Within r²SCAN, orthorhombic FePdF5 (Pnna, orthorhombic) is found to have a cell volume V (28 atoms) of 355.3 Å³.

Within GGA-PBE, La3Pd3Bi4 (I-43d) is found to have a cell volume V of 1080 Å³ and a number of formula units Z of 4.

Within DFT-LDA, cubic HfAuGa (F-43m, cubic) is found to have a cell volume V (Z = 4) of 231.1 Å³.

orthorhombic Tl3BaInTe3 (Fmm2, orthorhombic) was studied in r2SCAN+rVV10, where its cell volume V equals 2205 Å³ and its number of formula units Z equals 8.

orthorhombic Rh3PtAl4 (Pmmm, orthorhombic) was studied in SevenNet-0 (machine-learned potential) (remark: doubtful: it relaxed to a cell whose proportions differ from the given one's by over 8%), where its cell volume V equals 110.3 Å³ and its number of atoms in the cell equals 8.

monoclinic Hg2Mg2Zn2SSe5 (Cm, monoclinic) was studied in r²SCAN, where its cell volume V (Z = 2) equals 611.4 Å³ and its volume per atom equals 25.47 Å³.

HfZr3Pd8 (Immm) was studied in HSE, where its cell volume V equals 409.4 Å³ and its number of atoms in the cell equals 24.

Within HSE12, tetragonal RuRhPt4Al6 (I4/mmm, tetragonal) is found to have a cell volume V of 334.8 Å³, a number of formula units Z of 2 and a volume per atom of 13.95 Å³.

Within r²SCAN, orthorhombic V12PtAl3 (Pmmm, orthorhombic) is found to have a cell volume V of 219.4 Å³ and a number of atoms in the cell of 16.

tetragonal Zn2TiGeN4 (I-4, tetragonal) was studied in HSE, where its cell volume V (16 atoms) equals 186.9 Å³.

hexagonal MoPt9 (P-6m2, hexagonal) was studied in GFN1-xTB (tight binding), where its cell volume V (10 atoms) equals 175.7 Å³.

Within BEEF-vdW, YNi2In (P63/mmc) is found to have a cell volume V of 145.7 Å³ and a number of atoms in the cell of 8.

Within GGA-PBEsol, rhombohedral NiSiO3 (R3c, rhombohedral) is found to have a cell volume V (hexagonal axes) of 251.1 Å³ and a number of formula units Z of 6.

Within r²SCAN, tetragonal NiRhAs (P4/nmm, tetragonal) is found to have a cell volume V (Z = 2) of 78.48 Å³ and a volume per atom of 13.08 Å³.

hexagonal ZnSiN2 (P-6m2, hexagonal) was studied in optB88-vdW, where its cell volume V equals 49.83 Å³, its number of formula units Z equals 1 and its volume per atom equals 12.46 Å³.

tetragonal CoMnAsO6 (P42nm, tetragonal) was studied in GGA-PBE, where its cell volume V equals 167.4 Å³ and its number of atoms in the cell equals 18.